Calculated properties

[r2SCAN+rVV10] NiBiSe (P3m1, #156): electric field gradient V_zz at Bi = 25.4 ×10²¹ V/m², EFG asymmetry parameter η at the Bi site = 0.00, unsigned quadrupole coupling constant (QCC) of Bi = 259 MHz, highest-frequency Bi NQR line = 43.2 MHz, electric field gradient V_zz at Ni = 1.54 ×10²¹ V/m², EFG asymmetry parameter η at the Ni site = 0.00
[r2SCAN meta-GGA] LaSiP₃ (P2₁/c, #14): electric field gradient V_zz at La = 12.1 ×10²¹ V/m², EFG asymmetry parameter η at the La site = 0.76, unsigned quadrupole coupling constant (QCC) of La = 60.1 MHz, highest-frequency La NQR line = 12.1 MHz, electric field gradient V_zz at Si = -2.53 ×10²¹ V/m², EFG asymmetry parameter η at the Si site = 0.92
[r2SCAN+rVV10] Np₃NaRb₄S₈ (R3̄m, #166): electric field gradient V_zz at Na = 0.36 ×10²¹ V/m², unsigned quadrupole coupling constant (QCC) of Na = 0.902 MHz, highest-frequency Na NQR line = 0.454 MHz
[r2SCAN meta-GGA] CoZrMg₂ (P4mm, #99): electric field gradient V_zz at Zr = -1.87 ×10²¹ V/m², EFG asymmetry parameter η at the Zr site = 0.93, unsigned quadrupole coupling constant (QCC) of Zr = 7.97 MHz, highest-frequency Zr NQR line = 2.13 MHz, electric field gradient V_zz at Co = -1.29 ×10²¹ V/m², EFG asymmetry parameter η at the Co site = 0.94
[r2SCAN meta-GGA] NbMnFe4 (F-43m): electric field gradient V_zz at Nb = 0.00 ×10²¹ V/m², electric field gradient V_zz at Mn = 0.00 ×10²¹ V/m², electric field gradient V_zz at Fe = -6.27 ×10²¹ V/m², EFG asymmetry parameter η at the Fe site = 0.00
[r2SCAN meta-GGA] CaHf2N3 (P63/mmc): electric field gradient V_zz at Ca = -3.66 ×10²¹ V/m², EFG asymmetry parameter η at the Ca site = 0.00, unsigned quadrupole coupling constant (QCC) of Ca = 3.61 MHz, highest-frequency Ca NQR line = 0.774 MHz, electric field gradient V_zz at Hf = 4.29 ×10²¹ V/m², EFG asymmetry parameter η at the Hf site = 0.00
[r2SCAN+rVV10] C₁₀H₁₄O (Cmc2₁, #36): electric field gradient V_zz at O = -18.3 ×10²¹ V/m², EFG asymmetry parameter η at the O site = 0.32, unsigned quadrupole coupling constant (QCC) of O = 11.3 MHz, highest-frequency O NQR line = 3.34 MHz
[r2SCAN meta-GGA] Mo₂PrSi₂C (P4/mmm, #123): electric field gradient V_zz at C = 2.81 ×10²¹ V/m², EFG asymmetry parameter η at the C site = 0.00
[r2SCAN meta-GGA] ScSr₂LiSi₂ (Ibam, #72): electric field gradient V_zz at Li = -0.091 ×10²¹ V/m², EFG asymmetry parameter η at the Li site = 0.80, unsigned quadrupole coupling constant (QCC) of Li = 0.088 MHz, highest-frequency Li NQR line = 0.048 MHz, electric field gradient V_zz at Sr = 1.73 ×10²¹ V/m², EFG asymmetry parameter η at the Sr site = 0.11
[r2SCAN+U] LiMnAsO₇C (P2₁, #4): electric field gradient V_zz at Li = -0.155 ×10²¹ V/m², EFG asymmetry parameter η at the Li site = 0.67, unsigned quadrupole coupling constant (QCC) of Li = 0.150 MHz, highest-frequency Li NQR line = 0.080 MHz, electric field gradient V_zz at Mn = 0.88 ×10²¹ V/m², EFG asymmetry parameter η at the Mn site = 0.35
[r2SCAN meta-GGA] PtRhNi₁₄ (Amm2, #38): electric field gradient V_zz at Rh = 1.66 ×10²¹ V/m²
[r2SCAN+rVV10] C₄H₆HgN₈S₂ (P2₁/c, #14): electric field gradient V_zz at S = -20.8 ×10²¹ V/m², EFG asymmetry parameter η at the S site = 0.88, unsigned quadrupole coupling constant (QCC) of S = 35.0 MHz, highest-frequency S NQR line = 19.6 MHz
[r2SCAN+rVV10] C20H10O2 (C2/c): electric field gradient V_zz at O = 16.9 ×10²¹ V/m², EFG asymmetry parameter η at the O site = 0.49, unsigned quadrupole coupling constant (QCC) of O = 10.5 MHz, highest-frequency O NQR line = 3.01 MHz
[r2SCAN meta-GGA] Nb₄C₂BiAs (P6̄m2, #187): electric field gradient V_zz at As = -3.95 ×10²¹ V/m², EFG asymmetry parameter η at the As site = 0.00, unsigned quadrupole coupling constant (QCC) of As = 29.7 MHz, highest-frequency As NQR line = 14.8 MHz
[r2SCAN meta-GGA] Pd₃CoLa₄ (Pmm2, #25): electric field gradient V_zz at Co = 4.39 ×10²¹ V/m², EFG asymmetry parameter η at the Co site = 0.46, unsigned quadrupole coupling constant (QCC) of Co = 44.6 MHz, highest-frequency Co NQR line = 9.34 MHz
[r2SCAN meta-GGA] Hf6NiRh5 (Immm): electric field gradient V_zz at Ni = -0.48 ×10²¹ V/m², EFG asymmetry parameter η at the Ni site = 0.65, unsigned quadrupole coupling constant (QCC) of Ni = 1.88 MHz, highest-frequency Ni NQR line = 1.00 MHz